Simulation summary

[DFT (PBEsol)] InGa3N2As2 (P3m1, trigonal): lowest ω_opt(Γ) (< 0 if imaginary) = 29.40 cm⁻¹